First-principles data

Formula  Space group  Case  Functional  Remark  Result
Ca2Ag3TaO6  C2/m  valence-band holes  r2SCAN + SOC  -  Seebeck coefficient at 900 K and a carrier concentration of 1e+18 cm⁻³ 861 μV/K; Seebeck coefficient at 900 K and a carrier concentration of 1e+19 cm⁻³ 663 μV/K; Seebeck coefficient at 900 K and a carrier concentration of 1e+20 cm⁻³ 464 μV/K; Seebeck coefficient at 900 K and a carrier concentration of 1e+21 cm⁻³ 264 μV/K
ordered Mg0.5Zn0.5Sc2Ag  R-3m  -  PBEsol  -  bulk modulus B0 78 GPa
Cs4ZrO4  P21/c  -  r2SCAN+rVV10  -  RMS atomic displacement (O, a axis, 298 K) 0.156 angstrom; b-axis RMS displacement of O at 298 K 0.172 angstrom; u_rms of O along c at 298 K 0.158 angstrom
Zn4P6N12S  I-43m  negative charge carriers (e⁻)  HSE06 + SOC  -  Seebeck coefficient at 900 K and a carrier concentration of 1e+18 cm⁻³ -673 μV/K; Seebeck coefficient at 900 K and a carrier concentration of 1e+19 cm⁻³ -476 μV/K; Seebeck coefficient at 900 K and a carrier concentration of 1e+20 cm⁻³ -286 μV/K; Seebeck coefficient at 900 K and a carrier concentration of 1e+21 cm⁻³ -139 μV/K
ordered Sr1.5Ca2.5NiS6  R32  -2.4% (11-20) biaxial strain, out-of-plane dimension fixed  r²SCAN  -  mh* (harmonic average over directions) 0.680 m0; strain energy 11.51 meV/atom; mean in-plane normal stress in the tension-positive convention -3.543 GPa
Hf2Sb3Te  Cm  -  Eliashberg theory (on r2SCAN's linear response, with PBEsol's spin-orbit correction)  -  Sommerfeld constant from r2SCAN with any spin-orbit coupling correction included 8.67 mJ/(mol K²); r2SCAN superconducting critical temperature from the anisotropic Eliashberg equations with any spin–orbit coupling (SOC) correction applied 1.0 K; dimensionless e-ph coupling constant 0.49; superconducting transition temperature from isotropic Eliashberg theory 0.8 K; London magnetic penetration depth of the defect-free crystal (r2SCAN plus any SOC correction) 80 nm; ξ0 (clean limit, r2SCAN + any SOC correction) 524 nm
NbV2Mn4Ga  I4/mmm  double counting: fixed, kelvin: 600  PBEsol+DMFT at 600 K with a fixed double counting  -  smaller of the magnetic-ion shares of the valence and conduction band edge states in DMFT, taken as 0 when no gap exists or a wide band sets it 0.00 %
Ba2SrTeO6  C2/m  -  r²SCAN  -  Ba-projected mean phonon frequency 92 1/cm; Sr-projected mean phonon frequency 173 1/cm; Te-projected mean phonon frequency 260 1/cm; O-projected mean phonon frequency 391 1/cm
C6H4N2O5  P212121  -  r2SCAN+rVV10  -  E_f -0.22 eV/atom
LaNiAl4Ge2  R-3m  -  PBEsol  -  second-order elastic constant C33 163.1 GPa; second-order elastic constant C44 51.98 GPa; Voigt-Reuss-Hill Poisson ratio ν_VRH 0.249; longitudinal wave velocity of the polycrystalline aggregate 5.756 km/s; shear sound speed (polycrystalline) 3.325 km/s; θD^el 410.7 K
GaTiTaO6  P42nm  -  HSE06, with a core hole  -  spread of O 1s binding energies across sites (HSE06) 0.16 eV
PaTl2Po3  C2/m  -  r2SCAN+rVV10  -  on-site magnetic moment m_Pa 1.05 μ_B
Cs6InAs3  P21/m  -  r2SCAN+rVV10  -  Cs-projected mean phonon frequency 57 1/cm; In-projected mean phonon frequency 112 1/cm; As-projected mean phonon frequency 103 1/cm
C4H7NO6P2S2  P-1  -  r2SCAN+rVV10  -  energy separation ΔE to the next valence band 0.25 eV
C3H10ClN3S  P-1  -  r2SCAN+rVV10 shifted to the HSE06 gap  -  long-wavelength refractive index 1.73; high-frequency dielectric constant ε∞ 2.98; refractive index at 589 nm 1.76; long-wavelength birefringence 0.287; birefringence at a wavelength of 589 nm 0.318; Vd 36
Pt3In/Si (111) interface  -  -  r²SCAN  -  energy per unit interface area -1.00 J m⁻²
DyCu2Si2  I4/mmm  -  PBEsol  -  atomic volume 15.3 Å³ per atom
HfGeVO6  P42nm  -  r2SCAN+U  -  modulus of the V atomic spin moment with SO coupling 0.81 μ_B
SrGa4 (112) on top of RuSb2 (010)  -  -  r2SCAN+rVV10  this method failed a lab check: work of separation  ideal work of separation 1.45 J m⁻²
Ag6PuF12  R-3  -  r²SCAN  -  net spin moment 0.11 μB/atom
palladium ditelluride  Pnma  -  r2SCAN+SOC  -  electronic density of states near the Fermi level (within about 0.4 eV) 0.439 states/eV per atom
Pm2O3  Ia-3  -  r²SCAN  -  one-dimensional rms displacement of Pm atoms at 298 K 0.066 angstrom; one-dimensional rms displacement of O atoms at 298 K 0.079 angstrom
AuO  C2/c  -  r2SCAN + SOC  The undoped crystal's own electrons and holes change the coefficient by 10 μV/K or more up to 10²⁰ per cm³ at 300 K, up to 10²¹ at 600 K and up to 10²¹ at 900 K, and the second set's often at heavier doping and lower temperature too. Those values, of which some even have their sign reversed, hang on the overlap, and on giving electrons and holes the same relaxation time. r2SCAN can close a real gap. HSE06 gives these bands a gap of 0.08 eV  Seebeck coefficient along the most conductive principal axis at 300 K without doping 3 μV/K; Seebeck coefficient along the most conductive principal axis at 600 K without doping 10 μV/K; Seebeck coefficient along the most conductive principal axis at 900 K without doping 16 μV/K; Seebeck coeff. (intrinsic, 2nd most conductive direction, 300 K) -19 μV/K; Seebeck coeff. (intrinsic, 2nd most conductive direction, 600 K) -42 μV/K; Seebeck coeff. (intrinsic, 2nd most conductive direction, 900 K) -67 μV/K
ordered W0.5Mo0.5S2  Amm2  V_W center  HSE06  further charges may be stable  ε(-2/-1) − Ev 0.74 eV; Ec − ε(-2/-1) 0.80 eV
Dy4MgS7  C2/m  -  HSE06  4f levels left out  computed energy band gap 1.62 eV
Zr2GaN  P63/mmc  -  r2SCAN with the coupling to phonons  -  Sommerfeld constant from r2SCAN with any spin-orbit coupling correction included 4.68 mJ/(mol K²)
AlSiP  P3m1  O_P center, Wyck. 1b, frac. coords. 1/3 2/3 0.09  r2SCAN with HSE06 band edges  -  ε(0/+1) − Ev 1.19 eV; Ec − ε(0/+1) 0.46 eV
Rh3Pt  Pm-3m  -  r²SCAN  -  bare Drude plasma energy 9.47 eV; lowest volume plasmon energy Ep 8.67 eV; plasmonic figure of merit −ε′/ε″ at 633 nm 1.1; opaque-surface solar absorptance α_sol 17 %; luminous transmittance of a 10 nm thick film 11 %; avg. Im ε_inter for λ from 800 to 2500 nm 57
Sr3Pt7Al2  R-3m  -  r²SCAN  -  elastic constant C11 206 GPa; elastic constant C12 80.8 GPa; elastic constant C13 86.4 GPa; elastic constant C33 213 GPa; elastic constant C44 49.0 GPa; elastic constant C14 9.9 GPa
NbW7  P4/mmm  -  PBEsol  -  phonon-induced electrical resistivity parallel to the basal plane at 300 K 5.295 uOhm cm; phonon-limited resistivity along the c axis at 300 K 5.439 uOhm cm; electron-phonon coupling strength λ 0.203; electron mean free path at 300 K 22.38 nm
BaSrH4  P4/mmm  -  r2SCAN shifted to the HSE06 gap  -  long-wavelength refractive index 1.81; high-frequency dielectric constant ε∞ 3.29; refractive index at 589 nm 1.89; long-wavelength birefringence 0.007; birefringence at a wavelength of 589 nm 0.006; direct-transition absorption onset at α = 1 × 10⁴ cm⁻¹ 3.06 eV
CuZnV2O6  C2/c  -  r2SCAN+U  the magnetic order is undecided  net spin moment 0.10 μB/atom